We ran learned potential, on a structure that it relaxed and DFT didn't on an In2NiHo(010) slab (space group Cmcm, orthorhombic) and found that its MLIP adsorption energy E_ads of C at the MLIP-relaxed geometry is 2.44 eV, its adsorption energy E_ads of CH3 (structure optimized and energy computed with a machine-learning interatomic potential) is 0.53 eV and its MLP-predicted E_ad of C minus that of CH3 on the MLP-relaxed structure is 1.91 eV.